First-principles data

With r²SCAN, we obtain for monoclinic Sr₂CoTeO₆ (P2₁/c, monoclinic) a total moment μ_tot of 0.00 μB per formula unit. With r²SCAN, we obtain for PaMgCAs (P4/nmm) a total moment μ_tot of 0.00 μB per formula unit. Calculations on trigonal GdSiCl (P3̄m1, trigonal) with r2SCAN+rVV10 yield a total moment μ_tot of 0.00 μB per formula unit. Calculations on rhombohedral Nd₅NSe₄ (R3̄m, rhombohedral) with r²SCAN (remark: 4f moments left out) yield a total moment μ_tot of 0.00 μB per formula unit. With r²SCAN, we obtain for Fe3Ni24Si5 (Pm-3m) a total moment μ_tot of 18.64 μB per formula unit. Calculations on U2Ni3Si (P63/mmc) with r²SCAN yield a total moment μ_tot of 0.00 μB per formula unit. With r²SCAN, we obtain for rhombohedral Cu₃Ag₂AuSi (R3̄m, rhombohedral) a total moment μ_tot of 0.00 μB per formula unit. Calculations on hexagonal FeNi₅ (P6₃22, hexagonal) with r²SCAN yield a total moment μ_tot of 6.51 μB per formula unit. Calculations on V5Ni (Cmcm) with r²SCAN yield a total moment μ_tot of 0.00 μB per formula unit. Calculations on Pt3Zn2 (P-3m1) with r²SCAN yield a total moment μ_tot of 0.00 μB per formula unit. With HSE, we obtain for cubic CoNi₇ (Fm3̄m, cubic) a total moment μ_tot of 7.54 μB per formula unit. Calculations on tetragonal ScNb₃O (P4/mmm, tetragonal) with GGA-PBEsol yield a total moment μ_tot of 0.00 μB per formula unit. Calculations on orthorhombic NbIrGe (Pnma, orthorhombic) with GGA-PBE yield a total moment μ_tot of 0.00 μB per formula unit. Calculations on monoclinic indium titanate (C2/m, monoclinic) with r²SCAN yield a total moment μ_tot of 0.00 μB per formula unit. With PBE+U, we obtain for orthorhombic KBa₂Ni₃O₆ (Fmmm, orthorhombic) (remark: another spin order may be lower) a total moment μ_tot of 1.00 μB per formula unit. With r²SCAN, we obtain for tetragonal YCuCl₄ (I4₁/a, tetragonal) a total moment μ_tot of 0.00 μB per formula unit. Calculations on monoclinic Pb₂VF₈ (C2/m, monoclinic) with r2SCAN+U yield a total moment μ_tot of 0.00 μB per formula unit. With r²SCAN, we obtain for rhombohedral VFeCo₄Ga₂ (R3̄m, rhombohedral) a total moment μ_tot of 0.00 μB per formula unit. Calculations on tetragonal Fe₉Co₂Pt (P4/mmm, tetragonal) with r²SCAN (remark: another spin order may be lower) yield a total moment μ_tot of 29.21 μB per formula unit. With r2SCAN+rVV10, we obtain for rhombohedral potassium tetraselenoantimonate (R3c, rhombohedral) a total moment μ_tot of 0.00 μB per formula unit. With r²SCAN, we obtain for LaYGaSi (Amm2) a total moment μ_tot of 0.62 μB per formula unit. Calculations on CdAs (P42/mnm) with r²SCAN yield a total moment μ_tot of 0.00 μB per formula unit. Calculations on orthorhombic NiMn₂PtO₆ (Cmmm, orthorhombic) with r2SCAN+U yield a total moment μ_tot of 4.33 μB per formula unit. With r²SCAN, we obtain for Fe2P2O7 (P-1) a total moment μ_tot of 0.00 μB per formula unit. Calculations on monoclinic Cs₂NaMnO₄ (P2₁/m, monoclinic) with r2SCAN+U (remark: the magnetic order is undecided) yield a total moment μ_tot of 2.0 μB per formula unit. With r2SCAN+rVV10, we obtain for SrZrSi2O7 (P21/c) a total moment μ_tot of 0.00 μB per formula unit. Calculations on tetragonal Na₄GaS₃ (I4̄, tetragonal) with r²SCAN yield a total moment μ_tot of 0.00 μB per formula unit. With r²SCAN, we obtain for tetragonal Mg₃ZnTe₄ (I4̄2m, tetragonal) a total moment μ_tot of 0.00 μB per formula unit. With r²SCAN, we obtain for monoclinic BaCr₅Te₂Se₆ (C2/m, monoclinic) (remark: the magnetic order is undecided) a total moment μ_tot of 0.00 μB per formula unit. Calculations on Sb2OS2 (P4/nmm) with rev-vdW-DF2 yield a total moment μ_tot of 0.00 μB per formula unit. Calculations on monoclinic CrAmO₆ (C2, monoclinic) with r2SCAN+rVV10 yield a total moment μ_tot of 3.00 μB per formula unit. Calculations on monoclinic Zr₂In₂Si₃Te (P2₁/m, monoclinic) with r2SCAN+rVV10 yield a total moment μ_tot of 0.00 μB per formula unit.